Calculated properties

IrZnGe2 (Cmcm) / DFT-r2SCAN / states at the Fermi level 0.31 per eV per atom
BaH2S8 (P-1) / r2SCAN+rVV10 / electron mass (at 12° from [101]) 1.1 m_e / electron mass (at 33° from the normal to the bc plane) 1.4 m_e / electron mass (at 6° from the normal to the ac plane) 3.9 m_e
CoSnS (Pmn21) / DFT-r2SCAN / mean interband ε2 from 800 to 2500 nm 14
Mo3Mn2 (P4/mmm) / BEEF-vdW / density of states within about 0.2 eV of the Fermi level 1.238 states/eV per atom / spin polarisation near the Fermi level 44.29 % / largest spin moment on one atom 1.328 μB
Sc5Pd4Al (P4/mmm) / DFT-r2SCAN / field gradient Vzz (Al) -0.82 ×10²¹ V/m² / field gradient's asymmetry (Al) 0.00 / quadrupole coupling size (Al) 2.89 MHz / highest NQR line (Al) 0.868 MHz
InGaZnO4 (P2/m), N_O-F_i associate, atomically ordered alloy / DFT-HSE06 (remark: N_O–F_i can rearrange into a lower defect; F_i can rearrange into a lower defect) / binding energy (positive if they attract) (Fermi level at the conduction band's bottom) -0.43 eV
CdBe5Se6 (P-4m2), (101) face / DFT-r2SCAN (remark: may be polar) / surface energy 0.56 J/m2
Na3SmBr6 (R-3), point defect Na_i / r2SCAN+rVV10 with HSE06 band edges (remark: further charges may be stable) / emission width at 300 K (hole capture at charge 0) 0.45 eV
calcite-type AlBO3 / r2SCAN+SOC / valence spin splitting 0.00 meV / valence spin splitting coefficient α 0.00 eV Å / conduction spin splitting 0.00 meV / conduction spin splitting coefficient α 0.00 eV Å
Fm-3m Ca(110)/P4/mmm MnIr(110) interface / r2SCAN+rVV10 / work of separation 2.59 J/m² / shortest distance across 2.93 Å / contact potential -1.94 eV
Rb3CaMg2F9 (P-3m1) / r2SCAN+SOC / valence spin splitting 0.00 meV / valence spin splitting coefficient α 0.00 eV Å / conduction spin splitting 0.00 meV / conduction spin splitting coefficient α 0.00 eV Å
Mg2Pd2Pt3 (C2/m) / DFT-r2SCAN / interband ε2 (3 eV) 12 / interband ε2 (5 eV) 5.4
Rh4Sb (I4/m) / DFT-r2SCAN / mean Bader charge (Rh) -0.17 e / mean Bader charge (Sb) 0.67 e
RbPbPS4 (Pnma) / r2SCAN+rVV10 / elastic constant (C44) 2.8 GPa / elastic constant (C55) 2.0 GPa / elastic constant (C66) 12.7 GPa
C14H18CoN12O8 (P-1) / r2SCAN+rVV10 / bulk over shear modulus 2.70 / longitudinal sound speed 3.69 km/s / transverse sound speed 1.84 km/s / mean sound speed 2.06 km/s / Debye temperature 287 K / minimum lattice thermal conductivity 0.90 W/(m K)
F-43m NbRuSb(110) covered by Fm-3m NaBr(100) / r2SCAN+rVV10 with HSE06 band edges / valence offset (film less substrate) -3.95 eV / conduction offset (film less substrate) 0.396 eV